Computed values

We ran r2SCAN+U on the copper vanadium oxide Cu3VO5 (#2) and found that its unit-cell volume is 215.3 Å³ and its number of formula units Z is 2.